{"compound": "Ni3Bi2S2", "space_group": "C2/m", "method": "DFT (r2SCAN)", "energy above the hull (EAH) [meV per atom]": 0.0, "E_coh [eV atom⁻¹]": 3.81, "D(EF) [per eV per atom]": 0.29, "unrenormalized Sommerfeld coefficient γ0 [mJ/(mol K²)]": 4.83, "density [g/cc]": 8.48, "E_form (SOC) [eV atom⁻¹]": -0.289, "observed": "Ni3Bi2S2 (parkerite, Pmc21): density 8.4 g/cm³"}
{"compound": "AgCa₂In₅", "space_group": "No. 139", "method": "DFT (r2SCAN)", "energy above the hull (EAH) [meV per atom]": 103, "E_coh [eV atom⁻¹]": 2.74, "D(EF) [per eV per atom]": 0.46, "unrenormalized Sommerfeld coefficient γ0 [mJ/(mol K²)]": 8.64, "density [g/cc]": 6.40}
{"compound": "Ca₄GeIn", "space_group": "No. 15", "method": "DFT (r2SCAN)", "energy above the hull (EAH) [meV per atom]": 65, "E_coh [eV atom⁻¹]": 2.97, "D(EF) [per eV per atom]": 0.22, "unrenormalized Sommerfeld coefficient γ0 [mJ/(mol K²)]": 3.12, "density [g/cc]": 3.07}
{"compound": "NiP₂Ru₃", "space_group": "No. 26", "method": "DFT (r2SCAN)", "energy above the hull (EAH) [meV per atom]": 112, "E_coh [eV atom⁻¹]": 5.47, "D(EF) [per eV per atom]": 0.77, "unrenormalized Sommerfeld coefficient γ0 [mJ/(mol K²)]": 10.92, "density [g/cc]": 9.31}
{"compound": "Au₅Mg₃", "space_group": "No. 123", "method": "DFT (r2SCAN)", "energy above the hull (EAH) [meV per atom]": 3, "E_coh [eV atom⁻¹]": 3.29, "D(EF) [per eV per atom]": 0.28, "unrenormalized Sommerfeld coefficient γ0 [mJ/(mol K²)]": 5.28, "density [g/cc]": 12.54, "E_form (SOC) [eV atom⁻¹]": -0.511}
{"compound": "AgAu₆Zn₅", "space_group": "No. 65", "method": "DFT (r2SCAN)", "energy above the hull (EAH) [meV per atom]": 13, "E_coh [eV atom⁻¹]": 2.76, "D(EF) [per eV per atom]": 0.23, "unrenormalized Sommerfeld coefficient γ0 [mJ/(mol K²)]": 6.4, "density [g/cc]": 14.02, "E_form (SOC) [eV atom⁻¹]": -0.200}
{"compound": "ScZn2Al2", "space_group": "I4/mmm", "method": "DFT (r2SCAN)", "energy above the hull (EAH) [meV per atom]": 57, "E_coh [eV atom⁻¹]": 3.15, "D(EF) [per eV per atom]": 0.26, "unrenormalized Sommerfeld coefficient γ0 [mJ/(mol K²)]": 3.05, "density [g/cc]": 4.48}
{"compound": "SrCa2Ag3", "space_group": "P4/mmm", "method": "DFT (r2SCAN)", "energy above the hull (EAH) [meV per atom]": 43, "E_coh [eV atom⁻¹]": 2.69, "D(EF) [per eV per atom]": 0.78, "unrenormalized Sommerfeld coefficient γ0 [mJ/(mol K²)]": 11.04, "density [g/cc]": 5.13}
{"compound": "PdPt₆Sc", "space_group": "No. 123", "method": "DFT (r2SCAN)", "energy above the hull (EAH) [meV per atom]": 5, "E_coh [eV atom⁻¹]": 5.85, "D(EF) [per eV per atom]": 1.03, "unrenormalized Sommerfeld coefficient γ0 [mJ/(mol K²)]": 19.36, "density [g/cc]": 17.73, "E_form (SOC) [eV atom⁻¹]": -0.553}
{"compound": "MgZr2TaN4", "space_group": "P2/m", "method": "DFT (r2SCAN)", "energy above the hull (EAH) [meV per atom]": 93, "E_coh [eV atom⁻¹]": 6.61, "D(EF) [per eV per atom]": 0.26, "unrenormalized Sommerfeld coefficient γ0 [mJ/(mol K²)]": 4.88, "density [g/cc]": 8.24, "E_form (SOC) [eV atom⁻¹]": -1.581}
{"compound": "V6C2N", "space_group": "P-3m1", "method": "DFT (r2SCAN)", "energy above the hull (EAH) [meV per atom]": 5, "E_coh [eV atom⁻¹]": 6.09, "D(EF) [per eV per atom]": 0.44, "unrenormalized Sommerfeld coefficient γ0 [mJ/(mol K²)]": 9.27, "density [g/cc]": 5.98}
{"compound": "Rh₅Ru₃", "space_group": "No. 25", "method": "DFT (r2SCAN)", "energy above the hull (EAH) [meV per atom]": 19, "E_coh [eV atom⁻¹]": 5.75, "D(EF) [per eV per atom]": 1.12, "unrenormalized Sommerfeld coefficient γ0 [mJ/(mol K²)]": 21.04, "density [g/cc]": 12.44}
{"compound": "Ag₄LaY₃", "space_group": "No. 123", "method": "DFT (r2SCAN)", "energy above the hull (EAH) [meV per atom]": 14, "E_coh [eV atom⁻¹]": 3.77, "D(EF) [per eV per atom]": 0.65, "unrenormalized Sommerfeld coefficient γ0 [mJ/(mol K²)]": 12.16, "density [g/cc]": 7.00}
{"compound": "GaHf₂Ni₆", "space_group": "No. 164", "method": "DFT (r2SCAN)", "energy above the hull (EAH) [meV per atom]": 91, "E_coh [eV atom⁻¹]": 5.26, "D(EF) [per eV per atom]": 0.47, "unrenormalized Sommerfeld coefficient γ0 [mJ/(mol K²)]": 9.90, "density [g/cc]": 10.98, "E_form (SOC) [eV atom⁻¹]": -0.427}
{"compound": "Ca3Pd6Al2", "space_group": "Im-3m", "method": "DFT (r2SCAN)", "energy above the hull (EAH) [meV per atom]": 11, "E_coh [eV atom⁻¹]": 4.26, "D(EF) [per eV per atom]": 0.39, "unrenormalized Sommerfeld coefficient γ0 [mJ/(mol K²)]": 10.1, "density [g/cc]": 6.28}
{"compound": "Cr₂V₂W₃", "space_group": "No. 166", "method": "DFT (r2SCAN)", "energy above the hull (EAH) [meV per atom]": 94, "E_coh [eV atom⁻¹]": 5.72, "D(EF) [per eV per atom]": 0.41, "unrenormalized Sommerfeld coefficient γ0 [mJ/(mol K²)]": 6.79, "density [g/cc]": 12.85, "E_form (SOC) [eV atom⁻¹]": 0.039}
{"compound": "Cu₂Rh₂Zn₃", "space_group": "No. 166", "method": "DFT (r2SCAN)", "energy above the hull (EAH) [meV per atom]": 89, "E_coh [eV atom⁻¹]": 3.55, "D(EF) [per eV per atom]": 0.42, "unrenormalized Sommerfeld coefficient γ0 [mJ/(mol K²)]": 6.86, "density [g/cc]": 9.74}
{"compound": "GeNiPt₆", "space_group": "No. 69", "method": "DFT (r2SCAN)", "energy above the hull (EAH) [meV per atom]": 77, "E_coh [eV atom⁻¹]": 5.46, "D(EF) [per eV per atom]": 0.75, "unrenormalized Sommerfeld coefficient γ0 [mJ/(mol K²)]": 14.08, "density [g/cc]": 18.33, "E_form (SOC) [eV atom⁻¹]": -0.117}
{"compound": "Mo4N3", "space_group": "Imm2", "method": "DFT (r2SCAN)", "energy above the hull (EAH) [meV per atom]": 4, "E_coh [eV atom⁻¹]": 5.73, "D(EF) [per eV per atom]": 0.41, "unrenormalized Sommerfeld coefficient γ0 [mJ/(mol K²)]": 6.72, "density [g/cc]": 9.31}
{"compound": "Cs2U2TiS6", "space_group": "C2/m", "method": "r2SCAN+rVV10", "energy above the hull (EAH) [meV per atom]": 51, "E_coh [eV atom⁻¹]": 5.08, "D(EF) [per eV per atom]": 0.30, "unrenormalized Sommerfeld coefficient γ0 [mJ/(mol K²)]": 7.7, "density [g/cc]": 5.04, "E_form (SOC) [eV atom⁻¹]": -1.723}
{"compound": "CoMnPtV", "space_group": "No. 47", "method": "DFT (r2SCAN)", "energy above the hull (EAH) [meV per atom]": 56, "E_coh [eV atom⁻¹]": 4.99, "D(EF) [per eV per atom]": 0.53, "unrenormalized Sommerfeld coefficient γ0 [mJ/(mol K²)]": 5.04, "density [g/cc]": 11.19, "E_form (SOC) [eV atom⁻¹]": -0.406}
{"compound": "Ce₃NiS₆", "space_group": "No. 36", "method": "DFT (r2SCAN)", "energy above the hull (EAH) [meV per atom]": 54, "E_coh [eV atom⁻¹]": 5.32, "D(EF) [per eV per atom]": 1.41, "unrenormalized Sommerfeld coefficient γ0 [mJ/(mol K²)]": 33.3, "density [g/cc]": 4.62}
{"compound": "La₂Mn₂Zn₁₅", "space_group": "No. 166", "method": "DFT (r2SCAN)", "energy above the hull (EAH) [meV per atom]": 10, "E_coh [eV atom⁻¹]": 2.19, "D(EF) [per eV per atom]": 0.27, "unrenormalized Sommerfeld coefficient γ0 [mJ/(mol K²)]": 12.2, "density [g/cc]": 7.28}
{"compound": "InSnSr", "space_group": "No. 194", "method": "DFT (r2SCAN)", "energy above the hull (EAH) [meV per atom]": 0.0, "E_coh [eV atom⁻¹]": 3.12, "D(EF) [per eV per atom]": 0.12, "unrenormalized Sommerfeld coefficient γ0 [mJ/(mol K²)]": 0.81, "density [g/cc]": 5.63, "E_form (SOC) [eV atom⁻¹]": -0.636}